Computed values

Ti2Al2N (space group P-3m1); DFT (PBEsol); cell volume 67.70 Å³; number of atoms in the cell 5
Mg3In2Se6 (space group R3); r2SCANh; volume of the conventional unit cell (hexagonal axes, Z = 3) 928.9 Å³
TaNb8 (space group I4/mmm); SevenNet-l3i5 (machine-learned potential); cell volume V (18 atoms) 329.8 Å³
SnMoO4 (space group C2/c); r2SCAN+U; unit cell volume 364.1 Å³; number of formula units Z 4
Mg2SnN (space group R-3m); DFT (r2SCAN); unit-cell volume (hexagonal axes, Z = 3) 202.2 Å³; volume per atom 16.85 Å³
fcc hafnium metal; optB88-vdW; volume of the unit cell (4 atoms) 88.42 Å³
SrIr3O6 (space group C2/m); DFT (r2SCAN); unit cell volume (20 atoms) 283.8 Å³; volume per atom 14.19 Å³
RbK4As2 (space group R-3m); r2SCAN+rVV10; unit cell volume (hexagonal axes, 42 atoms) 1516 Å³; volume per atom 36.10 Å³
VSCl (space group C2/m); r2SCAN+rVV10; volume of the conventional unit cell (12 atoms) 220.2 Å³
Li2Au2Sn2Sb3As (space group Fmm2); DFT (PBE); cell volume 1069 Å³; number of formula units Z 4
LaSm3N4 (space group Pm-3m); MACE-MPA-0 (machine-learned potential); volume of the unit cell 135.4 Å³; number of formula units Z 1; volume per atom 16.92 Å³
Th2H2TeS2 (space group R-3m); r2SCAN+rVV10; unit cell volume (hexagonal axes) 455.3 Å³; number of formula units Z 3
ordered SrTe0.5Se2.5 (space group Cmm2); hybrid DFT (HSE06); unit-cell volume (16 atoms) 431.1 Å³; volume per atom 26.94 Å³
Co2Pt3Ga (space group Immm); DFT (r2SCAN); volume of the conventional unit cell 331.9 Å³; number of atoms in the cell 24
Y2Ge2Te7 (space group C2/m); DFT (r2SCAN) (remark: doubtful: it relaxed to a cell whose proportions differ from the given one's by over 8%); volume of the unit cell 813.2 Å³; number of formula units Z 2
W2Sn2Se7Te (space group P3m1); rev-vdW-DF2; unit cell volume 283.9 Å³; number of formula units Z 1; volume per atom 23.66 Å³
SiGe2N4 (space group Imma); PET-OMAD-S (machine-learned potential); cell volume (28 atoms) 261.8 Å³
VRuSi (space group F-43m); DFT (PBE); unit cell volume 187.0 Å³; number of formula units Z 4
Be6Al4Si8C11N4 (space group P3m1); HSEsol; volume of the conventional unit cell (Z = 1) 305.2 Å³
Cd2TeSe (space group P-4m2); PET-OMAD-S (machine-learned potential); volume of the unit cell 124.4 Å³; number of formula units Z 1
YCuSe2 (space group R-3m); DFT (PBEsol); unit-cell volume (hexagonal axes) 338.4 Å³; number of atoms in the cell 12
In4Ga3BN8 (space group Pm); GFN1-xTB (tight binding); cell volume V 222.4 Å³; number of atoms in the cell 16
MgBeSnPbP4 (space group I-4); DFT (r2SCAN); unit cell volume (Z = 2) 366.3 Å³
Mg3CTe (space group Pm-3m); DFT-LDA; volume of the unit cell (5 atoms) 86.25 Å³
HfWN2 (space group P3m1); DFT (PBE); unit cell volume 53.23 Å³; number of formula units Z 1
Sc3HfZr2Ni6 (space group C2/m); DFT (r2SCAN); volume of the unit cell (Z = 2) 381.2 Å³; volume per atom 15.88 Å³
Sc15VFeRu8Pt7 (space group R3m); DFT (r2SCAN); unit cell volume (hexagonal axes, 96 atoms) 1591 Å³
FeCoIn (space group P3m1); DFT-LDA; unit cell volume 77.71 Å³; number of formula units Z 2; volume per atom 12.95 Å³
TlNi2Te3 (space group P-3m1); r2SCAN+rVV10; volume of the unit cell 285.8 Å³; number of atoms in the cell 12
CaSi(BO3)2 (space group R-3); hybrid DFT (HSE06); cell volume V (hexagonal axes) 283.2 Å³; number of atoms in the cell 30
HfTaWMo (space group Cmm2); hybrid DFT (HSE06); volume of the unit cell 139.3 Å³; number of atoms in the cell 8
BaSrHf2O6 (space group Cmmm); MACE-MPA-0 (machine-learned potential); conventional cell volume (20 atoms) 289.9 Å³; volume per atom 14.49 Å³